Simulation summary

Formula & Space group & Functional & Remark & Result \\
\hline
Sn$_{3}$Ga$_{3}$Y$_{2}$ & Pmmm, no. 47 & DFT (r2SCAN) & - & elastic stiffness C44 24.8 GPa; elastic stiffness C55 31.7 GPa; elastic stiffness C66 41.7 GPa \\
Ta$_{2}$Zn$_{4}$O$_{9}$ & P$\bar{3}$c1, no. 165 & DFT (r2SCAN) & - & elastic stiffness C11 289 GPa; elastic stiffness C12 156 GPa; elastic stiffness C13 111 GPa; elastic stiffness C33 274 GPa; elastic stiffness C44 41.5 GPa; elastic stiffness C14 14.1 GPa \\
Ga$_{2}$CoSc & Cmcm, no. 63 & DFT (r2SCAN) & - & elastic stiffness C11 204 GPa; elastic stiffness C12 73.6 GPa; elastic stiffness C13 120 GPa; elastic stiffness C22 180 GPa; elastic stiffness C23 78.4 GPa; elastic stiffness C33 160 GPa \\
V$_{4}$CP$_{2}$ & P$\bar{6}$2m, no. 189 & DFT (r2SCAN) & - & elastic stiffness C11 380 GPa; elastic stiffness C12 137 GPa; elastic stiffness C13 154 GPa; elastic stiffness C33 344 GPa; elastic stiffness C44 164 GPa \\
SrGe$_{2}$O$_{3}$S$_{2}$ & P2$_{1}$/c, no. 14 & DFT (r2SCAN) & - & elastic stiffness C11 65.5 GPa; elastic stiffness C12 28.7 GPa; elastic stiffness C13 25.4 GPa; elastic stiffness C22 69.1 GPa; elastic stiffness C23 43.5 GPa; elastic stiffness C33 75.0 GPa \\
P$_{2}$Te$_{2}$O$_{9}$ & Cc, no. 9 & DFT (r2SCAN) & - & elastic stiffness C11 160 GPa; elastic stiffness C12 52.9 GPa; elastic stiffness C13 26.2 GPa; elastic stiffness C22 110 GPa; elastic stiffness C23 32.3 GPa; elastic stiffness C33 80.4 GPa \\
KAg3Se2 & C2/m & DFT (r2SCAN) & - & elastic stiffness C44 12.1 GPa; elastic stiffness C55 9.5 GPa; elastic stiffness C66 10.3 GPa; elastic stiffness C15 -0.7 GPa; elastic stiffness C25 3.0 GPa; elastic stiffness C35 3.0 GPa \\
tetragonal SmNi2Ge2 & I4/mmm & DFT (r2SCAN) & - & elastic stiffness C11 220 GPa; elastic stiffness C12 65.9 GPa; elastic stiffness C13 94.8 GPa; elastic stiffness C33 187 GPa; elastic stiffness C44 57.6 GPa; elastic stiffness C66 44.2 GPa \\
La$_{6}$SbAs$_{2}$S$_{3}$ & C2/m, no. 12 & r2SCAN+rVV10 & - & elastic stiffness C11 167 GPa; elastic stiffness C12 26.5 GPa; elastic stiffness C13 28.9 GPa; elastic stiffness C22 130 GPa; elastic stiffness C23 70.8 GPa; elastic stiffness C33 124 GPa \\
AgCoCaGe & P4/nmm, no. 129 & DFT (r2SCAN) & - & elastic stiffness C11 118 GPa; elastic stiffness C12 43.0 GPa; elastic stiffness C13 40.2 GPa; elastic stiffness C33 70.3 GPa; elastic stiffness C44 7.2 GPa; elastic stiffness C66 65.8 GPa \\
Ca2AgO2(AsO4) & Cmc21 & DFT (r2SCAN) & - & elastic stiffness C11 145 GPa; elastic stiffness C12 19.9 GPa; elastic stiffness C13 68.3 GPa; elastic stiffness C22 42.1 GPa; elastic stiffness C23 33.2 GPa; elastic stiffness C33 155 GPa \\
VInF$_{3}$ & Pm$\bar{3}$m, no. 221 & r2SCAN+U & - & elastic stiffness C11 153 GPa; elastic stiffness C12 42.2 GPa; elastic stiffness C44 18.5 GPa \\
half-Heusler CoNbGe & - & DFT (r2SCAN) & - & elastic stiffness C11 341 GPa; elastic stiffness C12 122 GPa; elastic stiffness C44 107 GPa \\
Sn$_{2}$PtHf$_{6}$ & P$\bar{6}$2m, no. 189 & DFT (r2SCAN) & - & elastic stiffness C11 217 GPa; elastic stiffness C12 89.4 GPa; elastic stiffness C13 107 GPa; elastic stiffness C33 162 GPa; elastic stiffness C44 89.5 GPa \\
PbCo$_{3}$P$_{4}$O$_{14}$ & P2$_{1}$/c, no. 14 & r2SCAN+U & - & elastic stiffness C11 154 GPa; elastic stiffness C12 65.4 GPa; elastic stiffness C13 76.0 GPa; elastic stiffness C22 133 GPa; elastic stiffness C23 70.4 GPa; elastic stiffness C33 203 GPa \\
AlCr$_{4}$Mo & F$\bar{4}$3m, no. 216 & DFT (r2SCAN) & - & elastic stiffness C11 363 GPa; elastic stiffness C12 178 GPa; elastic stiffness C44 116 GPa \\
Ca$_{2}$SrBa$_{8}$ & C2/m, no. 12 & DFT (r2SCAN) & - & elastic stiffness C44 9.5 GPa; elastic stiffness C55 6.7 GPa; elastic stiffness C66 9.5 GPa; elastic stiffness C15 2.6 GPa; elastic stiffness C25 0.5 GPa; elastic stiffness C35 -2.6 GPa \\
C10H8Br2CdCl2N2 & P21/c & r2SCAN+rVV10 & - & elastic stiffness C11 27.7 GPa; elastic stiffness C12 7.5 GPa; elastic stiffness C13 10.5 GPa; elastic stiffness C22 36.5 GPa; elastic stiffness C23 17.8 GPa; elastic stiffness C33 19.0 GPa \\
InBiCa$_{2}$O$_{6}$ & R$\bar{3}$, no. 148 & DFT (r2SCAN) & - & elastic stiffness C11 241 GPa; elastic stiffness C12 118 GPa; elastic stiffness C13 75.6 GPa; elastic stiffness C33 147 GPa; elastic stiffness C44 59.6 GPa; elastic stiffness C14 -2.7 GPa \\
In$_{2}$ZnGeN$_{4}$ & I$\bar{4}$2m, no. 121 & DFT (r2SCAN) & - & elastic stiffness C11 214 GPa; elastic stiffness C12 126 GPa; elastic stiffness C13 133 GPa; elastic stiffness C33 215 GPa; elastic stiffness C44 104 GPa; elastic stiffness C66 101 GPa \\
ZnZrSb$_{2}$ & Amm2, no. 38 & DFT (r2SCAN) & elastically unstable & elastic stiffness C44 6.3 GPa; elastic stiffness C55 -6.2 GPa; elastic stiffness C66 74.7 GPa \\
Zr6As2S & C2/m & DFT (r2SCAN) & - & elastic stiffness C46 11.9 GPa \\
AlCrW$_{2}$ & Immm, no. 71 & DFT (r2SCAN) & - & elastic stiffness C44 88.0 GPa; elastic stiffness C55 160 GPa; elastic stiffness C66 174 GPa \\
Mo$_{2}$GdCsO$_{8}$ & P2/c, no. 13 & DFT (r2SCAN) & - & elastic stiffness C44 22.8 GPa; elastic stiffness C55 7.2 GPa; elastic stiffness C66 11.7 GPa; elastic stiffness C15 5.4 GPa; elastic stiffness C25 1.8 GPa; elastic stiffness C35 -2.5 GPa \\
Lu$_{2}$BaO$_{4}$ & Pnma, no. 62 & DFT (r2SCAN) & - & elastic stiffness C44 68.6 GPa; elastic stiffness C55 69.2 GPa; elastic stiffness C66 64.2 GPa \\
In4Ga2Bi & Cmmm & DFT (r2SCAN) & elastically unstable & elastic stiffness C44 -4.0 GPa; elastic stiffness C55 22.4 GPa; elastic stiffness C66 -3.3 GPa \\
NiLaO$_{3}$ & P4/mbm, no. 127 & r2SCAN+U & - & elastic stiffness C11 316 GPa; elastic stiffness C12 131 GPa; elastic stiffness C13 108 GPa; elastic stiffness C33 295 GPa; elastic stiffness C44 91.0 GPa; elastic stiffness C66 104 GPa \\
C$_{16}$H$_{12}$K$_{2}$O$_{6}$ & P2$_{1}$/c, no. 14 & r2SCAN+rVV10 & - & elastic stiffness C11 107 GPa; elastic stiffness C12 30.5 GPa; elastic stiffness C13 15.8 GPa; elastic stiffness C22 24.4 GPa; elastic stiffness C23 13.7 GPa; elastic stiffness C33 23.4 GPa \\
Ag$_{3}$PdBa$_{4}$ & Pmm2, no. 25 & DFT (r2SCAN) & - & elastic stiffness C44 15.1 GPa; elastic stiffness C55 12.2 GPa; elastic stiffness C66 14.1 GPa \\
Cu$_{2}$MgMn$_{4}$P$_{6}$O$_{24}$ & P1, no. 1 & r2SCAN+U & - & elastic stiffness C44 53.6 GPa; elastic stiffness C55 40.3 GPa; elastic stiffness C66 52.3 GPa; elastic stiffness C14 11.2 GPa; elastic stiffness C15 4.1 GPa; elastic stiffness C16 12.2 GPa \\
Li4UF8 & Pnma & r2SCAN+U & - & elastic stiffness C11 94.4 GPa; elastic stiffness C12 52.5 GPa; elastic stiffness C13 34.3 GPa; elastic stiffness C22 117 GPa; elastic stiffness C23 37.6 GPa; elastic stiffness C33 91.0 GPa \\
Mg$_{4}$Ca$_{8}$Ba & I4/mmm, no. 139 & DFT (r2SCAN) & - & elastic stiffness C11 41.1 GPa; elastic stiffness C12 7.4 GPa; elastic stiffness C13 11.9 GPa; elastic stiffness C33 37.7 GPa; elastic stiffness C44 7.2 GPa; elastic stiffness C66 3.9 GPa \\